First-principles data

Ba3Si4P6 in P21/m | r2SCAN with spin–orbit coupling | valence spin splitting 0.00 meV | valence spin splitting coefficient α 0.00 eV Å | conduction spin splitting 0.00 meV | conduction spin splitting coefficient α 0.00 eV Å
LaPdAuSn in P6̄m2 | r²SCAN | mean Bader basin volume (La) 21.5 Å³ | mean Bader basin volume (Pd) 21.4 Å³ | mean Bader basin volume (Au) 25.2 Å³ | mean Bader basin volume (Sn) 24.4 Å³